DFT results

| formula | space group | functional | result |
|---|---|---|---|
| NaBO2 | P63/m, #176 | r2SCAN | volume of the unit cell (24 atoms) 312.0 Å³ |
| WMoCrC3 | P-6 | vdW-DF3-opt2 | unit cell volume 58.20 Å³; number of atoms in the cell 6; volume per atom 9.701 Å³ |
| cubic ScN | - | LDA | cell volume V (8 atoms) 86.46 Å³ |
| Mg2Hg3Zn3S8 | P3m1, #156 | PET-OMAD-S (machine-learned potential) | cell volume 355.9 Å³; number of formula units Z 1 |
| H3BOF4 | P-1, #2 | r2SCAN+D4 | unit cell volume 159.3 Å³; number of formula units Z 2 |
| Cd2HgSTe2 | Imm2, #44 | LDA | volume of the unit cell 356.5 Å³; number of atoms in the cell 12 |
| CoPt6Cu5 | Immm | EAM (force field) | cell volume 307.4 Å³; number of formula units Z 2 |
| Ba4CuAuO4Cl2 | C2/m, #12 | HISS | unit cell volume 607.4 Å³; number of formula units Z 2 |